formula & space group & method & remark & result \\
\hline
Ti$_{8}$Nb intermetallic & I4/mmm & PET-OMAD-S (machine-learned potential) & doubtful: it relaxed to a cell whose proportions differ from the given one's by over 8% & volume of the unit cell (Z = 2) 300.9 Å³; volume per atom 16.72 Å³ \\
platinum sulfide PtS$_{2}$ & C2/m & rev-vdW-DF2 & - & volume of the unit cell 228.6 Å³; number of formula units Z 4 \\
CaNiSn intermetallic & Pnma & r²SCAN & - & unit-cell volume 249.7 Å³; number of atoms in the cell 12; volume per atom 20.81 Å³ \\
Au$_{6}$CuSn$_{12}$ intermetallic & R-3 & r²SCAN & - & volume of the conventional unit cell (hexagonal axes) 1457 Å³; number of formula units Z 3 \\
Y$_{2}$Pt$_{4}$ZnGa$_{3}$ intermetallic & P-4m2 & PBEsol & - & unit-cell volume (10 atoms) 178.7 Å³ \\
Ni3Be2Si4 & I-4m2 & r²SCAN & - & unit cell volume 218.9 Å³; number of formula units Z 2; volume per atom 12.16 Å³ \\
RuAu$_{5}$ intermetallic & C2/m & r²SCAN & - & cell volume (Z = 2) 202.5 Å³ \\
Sc5Al & P-62m & r²SCAN & - & unit cell volume (6 atoms) 137.7 Å³; volume per atom 22.96 Å³ \\
titanium niobium tantalum carbide TiNb$_{2}$TaC$_{4}$ & P2/m & r²SCAN & - & conventional cell volume 87.62 Å³; number of formula units Z 1 \\
ZrNbMn intermetallic & Imma & SevenNet-0 (machine-learned potential) & doubtful: it relaxed to a cell whose proportions differ from the given one's by over 8% & conventional cell volume (Z = 4) 207.2 Å³ \\
Co$_{2}$La$_{2}$GeSi & P4mm & r²SCAN & - & conventional cell volume 122.9 Å³; number of atoms in the cell 6 \\
zirconium palladium antimonide Zr$_{3}$Pd$_{4}$Sb$_{4}$ & I-42m & r²SCAN & - & unit cell volume (Z = 2) 504.2 Å³ \\
cerium copper ruthenium silicide Ce$_{2}$CuRuSi$_{2}$ & P-4m2 & MACE-MPA-0 (machine-learned potential) & - & cell volume (6 atoms) 116.3 Å³ \\
Al$_{2}$SbAs & P-6m2 & PBEsol & - & unit cell volume 245.8 Å³; number of formula units Z 3 \\
ScCrRu2C & P4/mmm & r²SCAN & - & cell volume (5 atoms) 66.75 Å³ \\
AuCd2InS4 & I-42m & HISS & - & conventional cell volume (Z = 2) 391.2 Å³ \\
copper iron vanadium oxide CuFeV$_{4}$O$_{12}$ & C2 & r2SCAN+U & - & volume of the unit cell (Z = 2) 478.1 Å³ \\
MnTl$_{2}$SiS$_{4}$ & I-42m & PBEsol & - & cell volume V 362.6 Å³; number of formula units Z 2 \\
cubic Mg$_{2}$Si & - & OFR2 & - & unit cell volume 250.4 Å³; number of atoms in the cell 12 \\
cadmium zinc selenide CdZnSe$_{2}$ & P3m1 & PET-OMat-S (machine-learned potential) & - & conventional cell volume 106.8 Å³; number of formula units Z 1; volume per atom 26.71 Å³ \\
cubic CsGeCl3 & Pm-3m & SCAN & - & unit cell volume 144.9 Å³; number of atoms in the cell 5 \\
Nb$_{2}$CrW$_{2}$ intermetallic & C2/m & PBEsol & - & volume of the conventional unit cell 311.4 Å³; number of atoms in the cell 20 \\
Sc$_{4}$PSe$_{3}$ & Pm-3m & HSE06 & - & volume of the conventional unit cell (Z = 1) 157.4 Å³; volume per atom 19.67 Å³ \\
ZrAgGa intermetallic & C2/m & PBEsol & - & unit-cell volume (12 atoms) 215.2 Å³; volume per atom 17.93 Å³ \\
barium lead fluoride Ba$_{2}$PbF$_{6}$ & Immm & SevenNet-l3i5+D3(BJ) (machine-learned potential) & - & unit-cell volume 348.5 Å³; number of formula units Z 2; volume per atom 19.36 Å³ \\
magnesium cadmium mercury selenide Mg$_{3}$Cd$_{2}$HgSe$_{6}$ & P3m1 & PBEsol & - & unit-cell volume 328.1 Å³; number of formula units Z 1; volume per atom 27.34 Å³ \\
BiSb3SeTe5 & R3m & r2SCAN+D3(BJ) & - & unit cell volume (hexagonal axes, Z = 3) 969.5 Å³; volume per atom 32.32 Å³ \\
tungsten silicide W$_{4}$Si$_{3}$ & I4/mmm & r²SCAN & - & volume of the unit cell (Z = 2) 199.4 Å³ \\
SrMoS3 & Pm-3m & PBEsol & - & volume of the unit cell (5 atoms) 104.2 Å³ \\
tetragonal CsO$_{2}$ & - & rVV10 & - & volume of the conventional unit cell 135.3 Å³; number of atoms in the cell 6; volume per atom 22.55 Å³ \\
Ca$_{2}$As$_{2}$O$_{7}$ & P-1 & MACE-MPA-0 (machine-learned potential) & - & cell volume 329.0 Å³; number of atoms in the cell 22; volume per atom 14.95 Å³ \\
MgCdCu3Ga & P63mc & r²SCAN & - & conventional cell volume 174.9 Å³; number of atoms in the cell 12; volume per atom 14.58 Å³ \\